formula & symmetry & theory & electron mobility averaged over all directions at 300 K [cm² V⁻¹ s⁻¹] & basal-plane electron mobility at 300 K [cm² V⁻¹ s⁻¹] & c-axis electron mobility at 300 K [cm² V⁻¹ s⁻¹] & directionally averaged hole mobility at 300 K [cm² V⁻¹ s⁻¹] & mobility of holes parallel to the basal plane at T = 300 K [cm² V⁻¹ s⁻¹] & hole mobility μh along [001] at 300 K [cm² V⁻¹ s⁻¹] & experimental value \\
\hline
CdAs2 & I4122, tetragonal & PBEsol on HSE06 bands with spin–orbit coupling & 597.6 & 482.7 & 827.4 & 102.5 & 76.33 & 154.9 & electron mobility 400 cm²/(V s) (tetragonal, along c, 300 K), electron mobility 100 cm²/(V s) (tetragonal, single crystal, 5e+14 carriers per cm³, along a, 297 K, Hall mobility, n-type, approximate), electron mobility 400 cm²/(V s) (tetragonal, single crystal, 5e+14 carriers per cm³, along c, 297 K, Hall mobility, n-type, approximate), hole mobility 100 cm²/(V s) (300 K) \\